compound & symmetry & functional & wavelength of the reflectance dip [nm] & reflectance at the dip minimum [%] \\
\hline
SmPd2Al3 & P6/mmm & DFT (r2SCAN) & 530 & 35 \\
Y4Ir2In5 & P2/m & DFT (r2SCAN) & 430 & 45 \\
Mg6InGa5 & Immm & DFT (r2SCAN) & 560 & 69 \\
Nb2AuIn & I4/mmm & DFT (r2SCAN) & 620 & 51 \\